Q: What does LDA give for Ga5PAsSb3 (R3m)?
A: The unit cell volume (hexagonal axes) is 750.0 Å³ and the number of formula units Z is 3.

Task: estimate the BEEF-vdW result for LaZnPS (R-3m).
Answer: unit cell volume (hexagonal axes) 570.6 Å³ and number of atoms in the cell 24

Q: What does PET-OMat-S (machine-learned potential) give for Cu3Ag3N2 (P-4m2)?
A: The unit cell volume is 136.0 Å³ and the number of formula units Z is 1.

Task: estimate the r²SCAN result for Ti8C3N (P6_3mc).
Answer: unit cell volume (Z = 2) 311.0 Å³